Calculated properties

| formula | symmetry | method | result |
|---|---|---|---|
| Cd3HgTe4 | P-43m | LDA | unit cell volume 261.7 Å³; number of formula units Z 1 |
| Ag3NbS4 | P-43m | PBE | unit cell volume 225.5 Å³; number of formula units Z 1 |
| Cu3Ga3SiSe8 | P-4 | r2SCAN | volume of the unit cell 336.6 Å³; number of atoms in the cell 15 |
| ScGe2SbSe5 | Cm | optB88-vdW | cell volume 473.4 Å³; number of atoms in the cell 18; volume per atom 26.30 Å³ |